KPbPmBr6 in P-31c; r²SCAN+rVV10; volume: 37 Å³/atom
C12H18MoN4O4 in Cc; HSE06 hybrid DFT; theoretical least direct gap: 4.60 eV; theoretical band gap with spin-orbit coupling: 4.59 eV
NbYO4 in F-43m; BEEF-vdW; lowest optical phonon at the zone centre (negative if imaginary): 42.67 cm⁻¹
Sr3In2Al2 in C2/m; r2SCAN meta-GGA; states at the Fermi level per eV per atom of its element (Sr 4d): 0.35; states at the Fermi level per eV per atom of its element (In 5s): 0.024; states at the Fermi level per eV per atom of its element (In 5p): 0.54; states at the Fermi level per eV per atom of its element (Al 3p): 0.27
Ba4TiN4 in P-1, O on N's site, site 2i at 0.46 0.18 0.13; r²SCAN with HSE06 band edges (remark: further charges may be stable); transition level above valence band (+1/0): 1.25 eV; transition level below conduction band (+1/0): 0.42 eV
Au3Mn(0001) surface in P6_3/mmc, 9.4 Å film; optPBE-vdW (remark: not the ground state); largest spin moment on one atom: 4.036 μB
Pd6NiFe2 in Fmmm; r2SCAN meta-GGA; log moment slope with log volume: 0.15; hydrostatic bulk modulus: 181 GPa
In2Bi2AgAu3 in Pmmm; DFT (PBEsol); lattice constant a: 4.624 Å; lattice constant b: 4.677 Å; lattice constant c: 8.004 Å; density: 12.91 g/cm³; mean distance to the nearest neighbour: 3.048 Å